DFT results

Q: What does LDA give for H1 Mo1 in P42/mmc, No. 131?
A: The unit cell volume is 36.57 Å³ and the number of formula units Z is 2.

Task: estimate the PET-OMAD-S+D3(BJ) (machine-learned potential) result for t-hafnium oxide.
Answer: unit cell volume (Z = 2) 63.97 Å³

Q: What does PBEsol give for rock salt aluminum nitride?
A: The unit cell volume is 66.36 Å³ and the number of formula units Z is 4.

Q: What does SOGGA11 give for Ba6ZrO8 in Fm-3m?
A: The unit cell volume is 1257 Å³, the number of formula units Z is 4 and the volume per atom is 20.96 Å³.

Q: What does PBE0 give for Fe1 O48 P1 Si22 in P1, No. 1?
A: The unit cell volume (Z = 1) is 947.5 Å³.

Task: estimate the r2SCAN+U+rVV10 result for Mo1 O6 Y2 in C2/c, No. 15.
Answer: unit cell volume (Z = 8) 906.5 Å³

Task: estimate the r2SCAN result for Ce1 Np3 O8 in Cmmm, No. 65.
Answer: unit cell volume 319.9 Å³, number of formula units Z 2 and volume per atom 13.33 Å³

Task: estimate the r2SCAN result for C2 Ca1 O6 Sr1 in Pmc21, No. 26.
Answer: unit cell volume 246.0 Å³, number of formula units Z 2 and volume per atom 12.30 Å³

Q: What does PBEsol give for Ge2 Ni3 Si1 Zr3 in P-62m, No. 189?
A: The unit cell volume (Z = 1) is 135.1 Å³.

Task: estimate the PBE result for As2 Cs4 O7 in Cm, No. 8.
Answer: unit cell volume 674.7 Å³ and number of formula units Z 2

Task: estimate the r2SCAN+rVV10 result for Ag1 Ca1 O2 in Cmme, No. 67.
Answer: unit cell volume (Z = 4) 209.3 Å³

Q: What does r2SCAN give for Cl1 H1 N2 Sr4 in R-3m, No. 166?
A: The unit cell volume (hexagonal axes) is 515.4 Å³ and the number of atoms in the cell is 24.

Task: estimate the HSE06 result for Cu2 Mo2 Rh1 Ru3 in Amm2, No. 38.
Answer: unit cell volume 214.4 Å³ and number of atoms in the cell 16

Task: estimate the PET-OMat-S (machine-learned potential) result for TaNbRu2 in P4/mmm.
Answer: unit cell volume (4 atoms) 64.69 Å³

Q: What does rVV10 give for C2H7ClN4O4S in P-1, No. 2?
A: The unit cell volume (38 atoms) is 395.8 Å³.

Q: What does TPSS give for fcc aluminum?
A: The unit cell volume (4 atoms) is 64.45 Å³.